TiCoRh4Zn2 (P4/mmm) by r2SCAN => average net Bader charge per Ti atom 1.56 e, average net Bader charge per Co atom 0.49 e, average net Bader charge per Rh atom -0.69 e, average net Bader charge per Zn atom 0.35 e
Ca5Al2Ge2N8 (Pbcn) by r2SCAN => hull distance 0.0 meV per atom, cohesion energy 4.85 eV atom⁻¹, mass density 3.72 g cm⁻³
Y6CO2N3 (C2/m) by r2SCAN => ratio of absorption cross-section to particle volume for a small sphere suspended in water at wavelengths of 400 to 700 nm 12 μm²/μm³, ratio of absorption cross-section to particle volume for a small sphere suspended in water at wavelengths of 700 to 1350 nm 22 μm²/μm³
strontium tetraborate (SrB4O7) (Pmn21), (010) surface plane by r2SCAN => surface ionization energy 6.32 eV
La3YO6 (R-3), chromium on the yttrium site (CrY) by r2SCAN, against HSE06's band edges => donor depth below Ec 3.33 eV, acceptor ionisation energy (EA − EV) 4.80 eV, trap depth of the deepest defect level, relative to the nearest band edge 2.06 eV
Fr5HF4 (I4/m) by r2SCAN => r2SCAN band gap without spin-orbit coupling 3.29 eV
YCo2Si2 (I4/mmm) by r2SCAN with the RPA's correction => average vacancy-set energy with RPA correction 2.38 eV
Sc2Ni2Ge3 (Cmcm) by r2SCAN => stiffness coefficient c11 224 GPa, stiffness coefficient c12 60.5 GPa, stiffness coefficient c13 78.9 GPa, stiffness coefficient c22 238 GPa, stiffness coefficient c23 76.9 GPa, stiffness coefficient c33 237 GPa
Hf3TiO8 (P-1), interstitial O, in the growth that favours it most by r2SCAN with HSE06 band edges => formation energy (charge +1, Fermi level at VBM) 1.76 eV, formation energy (charge 0, Fermi level at VBM) 2.89 eV, formation energy (charge -1, Fermi level at VBM) 5.34 eV, formation energy (charge -2, Fermi level at VBM) 7.31 eV
Mg2Au4GaSn (R-3m) by r2SCAN => ρλ along the worst axis 13.9 ×10⁻¹⁶ Ω m²
Pa-3 ZnSe2(110) on F-43m CdSe(110), fit 3 by r2SCAN+rVV10 => work of separation 0.741 J m⁻², shortest interatomic distance across the interface 2.47 angstrom, interface dipole -0.174 eV
CdAsSe3 (R-3) by r2SCAN+D3(BJ) => lowest zone-center optical phonon frequency (negative if imaginary) 26.60 cm-1
CsDyS2 (P63/mmc) by r2SCAN+rVV10 => bulk-to-shear modulus ratio 1.68, speed of longitudinal sound waves 4.06 km/s, transverse elastic wave velocity vt 2.34 km/s, mean acoustic wave velocity 2.60 km/s, θ_Debye 254 K, lower limit of lattice thermal conductivity 0.52 W/m·K
Pt3BBi (C2/m) by r2SCAN => average net Bader charge per Pt atom -0.41 e, average net Bader charge per B atom 0.44 e, average net Bader charge per Bi atom 0.79 e
SrAs2O6 (P63/mcm), at 600 K by r2SCAN => phonon frequency at 50% of cumulative κ_lat (grain size 100 nm) 106 cm-1, phonon frequency at 90% of cumulative κ_lat (grain size 100 nm) 376 cm-1
YCu4Al8Si (I4/mmm) by r2SCAN => partial DOS of Y 4d states at EF per eV and Y atom 0.47, partial DOS of Cu 3d states at EF per eV and Cu atom 0.040, partial DOS of Al 3p states at EF per eV and Al atom 0.21, partial DOS of Si 3p states at EF per eV and Si atom 0.20
Y4Ga2Te (I-42d) by r2SCAN => bulk modulus B0 60 GPa
NaBaFeCmO6 (F-43m) by r2SCAN+U => magnitude of ms(Fe) with SOC 3.68 Bohr magnetons, Cm spin moment magnitude (with SOC) 4.60 Bohr magnetons, net spin magnetisation including spin-orbit coupling 8.85 μB per formula unit
Au3NbTe2Se2 (Cmm2) by r2SCAN+rVV10 => shear modulus of elasticity 18.4 GPa, Young's modulus E 47.0 GPa, Poisson's ratio 0.28, mass density 8.02 g cm⁻³, bulk modulus B 35.5 GPa, universal anisotropy index (5G_V/GR + KV/KR − 6) 0.28
CeU2O6 (Immm) by r2SCAN+U => average net Bader charge per Ce atom 2.35 e, average net Bader charge per U atom 2.69 e, average net Bader charge per O atom -1.29 e
ZrO2 (P42/nmc), interstitial Cu by DD-RSH-CAM (remark: further charges may be stable) => (+2/+1) charge transition level above the VBM 3.61 eV, (+2/+1) charge transition level below the CBM 3.05 eV, (+1/−1) charge transition level above the VBM 5.81 eV, (+1/−1) charge transition level below the CBM 0.85 eV
ordered Hf0.5Zr0.5O2 (P21), yttrium on the hafnium site (YHf), in the growth limit that most favours this defect by r2SCAN with HSE06 band edges => defect formation enthalpy with the Fermi energy at midgap -0.11 eV
cubic Rb2PbCl6(111) grown on β-Mg2Si(111) by r2SCAN+rVV10 with HSE06 band edges => valence-band offset (Rb2PbCl6 minus Mg2Si) -2.19 eV, conduction-band offset (Rb2PbCl6 minus Mg2Si) -0.45 eV
La3Zn2Ge (P-3m1) by r2SCAN => E_f -0.51 eV atom⁻¹